Crystal, Symmetry, Case, Theory, Remark, Result
amorphous (ZnO)0.465(In2O3)0.163(HfO2)0.209(GeO2)0.163, -, -, r2SCAN+rVV10, a learned potential made the glass; this method failed its lab check; its conductivities tend to be low, Allen-Feldman thermal conductivity at 300 K 0.745 W/(m K); thermal diffusivity at 300 K 0.289 mm²/s
Zn2SSe, P-4m2, +0.8% biaxial strain in the (001) plane, LAK, -, computed smallest direct gap 2.449 eV
Na2Pd(SeO4)2, P-1, electrons, HSE06 with spin–orbit coupling, "The electrons are so heavy that they may hop rather than move in bands, which the calculation assumes", highest power factor over relaxation time (300 K) 9.2 ×10¹⁰ W/(m K² s); highest power factor over relaxation time (600 K) 14 ×10¹⁰ W/(m K² s); highest power factor over relaxation time (900 K) 14 ×10¹⁰ W/(m K² s)
I-42m Zr3GeO8(001) on Pca21 ZrO2(100), -, -, r2SCAN+rVV10 with HSE06 band edges, -, valence offset (film less substrate) -0.33 eV; conduction offset (film less substrate) -0.11 eV
C8H8I4, No. 14, +3% axial strain along [010] at fixed cross-section, r2SCAN meta-GGA, -, hole mass (harmonic mean over directions) 1.383 m_e
CsIrF6, No. 166, +1.5% axial strain along [0001] at fixed cross-section, vdW-DF-C09, -, net magnetic moment 0.25 μB per atom
La6CBi2, Fm-3m, -, r2SCAN+rVV10, -, absorption of a small sphere in water (400 to 700 nm) 14 μm²/μm³; absorption of a small sphere in water (700 to 1350 nm) 9.9 μm²/μm³
V5Se4, No. 87, -, PBEsol+DMFT, -, largest lasting moment of a d shell in the paramagnet 0.308 μB; largest instantaneous moment of a d shell 1.902 μB; mass enhancement of the quasiparticles 1.364
Ca3Ag3As2Sb, No. 189, -, r2SCAN meta-GGA, -, bulk modulus 64 GPa
Ni2CuSi(111) surface, No. 123, nonmagnetic calculation, r2SCAN meta-GGA, -, work function 4.55 eV
Hf3NbAl2C2(11-20) surface, No. 156, slab thickness = 6.4 Å, DFT (PBEsol), -, density of states within about 0.2 eV of the Fermi level 0.595 states/eV per atom
Sc4Pd2CuIn, No. 166, -, r2SCAN meta-GGA, -, formation energy -0.64 eV per atom